First-principles data

With r2SCAN+rVV10, we obtain for C10H10Cl4OTi2 (space group P21/c) an energy above hull of 128 meV/atom, a cohesive energy of 4.97 eV/atom and a density of 1.80 g/cm³.
With DFT-r2SCAN, we obtain for NaY(SeO3)2 (space group Pna21) an energy above hull of 0.0 meV/atom, a cohesive energy of 4.64 eV/atom and a density of 4.13 g/cm³. Experiment gives it a density of 4.132 g/cm³ (single crystal, calculated from X-ray cell, X-ray diffraction).